{"formula": "wurtzite-stannite Cu2ZnSiS4", "case": "bands: hse06, direction: fastest, kelvin: 300, field: 100, length: 50, height: 0.1", "xc": "ensemble Monte Carlo (on r2SCAN's valleys corrected by HSE06, with an input set by hand)", "remark": "with an input chosen by hand", "electron mobility parallel to the electric field (Monte Carlo) [cm² V⁻¹ s⁻¹]": 510}